Q: What does r2SCAN meta-GGA give for CdIr2Se4 (Fd-3m)?
A: The magnetic moment per formula unit is 0.00 μB.

Task: estimate the r2SCAN+rVV10 result for GeC4F2 (P21).
Answer: total magnetic moment 0.00 μB per formula unit

Task: estimate the HSEsol result for Tl3BrF2 (P4mm).
Answer: total magnetic moment 0.00 μB per formula unit

Task: estimate the r2SCAN+rVV10 result for NiGeS (Pmn21).
Answer: total spin moment per formula unit 0.00 μB

Q: What does r2SCAN meta-GGA give for Sc4GeN3 (P63/mmc)?
A: The total spin moment is 0.00 μB/formula unit.

Task: estimate the r2SCAN meta-GGA result for BaNb2O5 (Pmma).
Answer: magnetic moment per formula unit 0.00 μB

Task: estimate the r2SCAN meta-GGA result for potassium enneahydridorhenate (K2ReH9) (R32).
Answer: magnetic moment 0.00 μB/formula unit

Task: estimate the r2SCAN meta-GGA result for RbNaCoO(PO4) (P21/m).
Answer: net moment per formula unit 0.00 μB

Q: What does PBE0 give for zinc hexafluorostannate (ZnSnF6) (R-3)?
A: The net moment is 0.00 μB per formula unit.

Q: What does r2SCAN+rVV10 give for Tl2LaPuSe4 (P2/m)?
A: The net moment is 0.00 μB per formula unit.

Q: What does HSE06 hybrid DFT give for Cu2Ta4O11 (C2/c)?
A: The total spin moment is 0.00 μB per formula unit.

Task: estimate the r2SCAN+rVV10 result for Cd3Te2Cl2 (I213).
Answer: magnetic moment 0.00 μB/formula unit

Task: estimate the r2SCAN meta-GGA result for Nb2Mo2SiC3 (P63/mmc).
Answer: magnetic moment 0.00 μB/formula unit

Task: estimate the r2SCAN+U result for Cu2TiO4 (I41/a) (remark: the magnetic order is undecided).
Answer: total spin moment 2.00 μB per formula unit

Task: estimate the r2SCAN meta-GGA result for Mg3Co4ZnGe3Sb (P4/nmm).
Answer: total spin moment 0.00 μB/formula unit

Task: estimate the optB88-vdW result for Y2Co2O5 (P42/m) (remark: another spin order may be lower).
Answer: net magnetic moment 2.00 μB per formula unit

Q: What does r2SCAN meta-GGA give for Co2(AsO4)F (I41/amd)?
A: The magnetic moment per formula unit is 0.00 μB.

Q: What does r2SCAN meta-GGA give for K2Au (I4/mcm)?
A: The total spin moment is 0.00 μB per formula unit.

Q: What does r2SCAN meta-GGA give for Li2BaMg(PO4)2 (P-3)?
A: The net magnetic moment per formula unit is 0.00 μB.

Task: estimate the r2SCAN+U result for La3UO7 (Cmcm).
Answer: net moment per formula unit 1.00 μB

Task: estimate the r2SCAN+U result for CrTiNbO6 (P42nm).
Answer: magnetic moment per formula unit 0.00 μB

Q: What does GGA-PBE give for Ba2Eu2Hf3O10 (I4/mmm)?
A: The total magnetic moment is 14.00 μB/formula unit.

Q: What does revTPSS give for manganese monotelluride (MnTe) (Fm-3m) (remark: not the ground state)?
A: The magnetic moment is 4.70 μB/formula unit.

Task: estimate the rVV10 result for iron dichloride (FeCl2) (C2/m) (remark: not the ground state).
Answer: net moment 0.00 μB/formula unit

Q: What does GGA-PBEsol give for Co3Al (Fm-3m)?
A: The net magnetic moment is 3.95 μB/formula unit.

Task: estimate the GGA-PBEsol result for VRuIrGa (F-43m).
Answer: magnetic moment per formula unit 0.97 μB

Q: What does HSE06 hybrid DFT give for MgGa2SiAs4 (I-42m)?
A: The net moment per formula unit is 0.00 μB.

Task: estimate the GGA-PBEsol result for Ti4ZnIn3 (P4/mmm).
Answer: total spin moment 0.00 μB per formula unit

Q: What does optB86b-vdW give for TiTe5 (Cmcm)?
A: The magnetic moment is 0.00 μB per formula unit.

Task: estimate the r2SCAN meta-GGA result for TiMoBe4 (P-3m1).
Answer: total spin moment per formula unit 0.00 μB

Q: What does r2SCAN+rVV10 give for Mg3Se2S (P-3m1)?
A: The total spin moment is 0.00 μB/formula unit.

Q: What does HSE06 hybrid DFT give for KVF2Cl2 (P4/mmm) (remark: another spin order may be lower)?
A: The net moment is 2.00 μB per formula unit.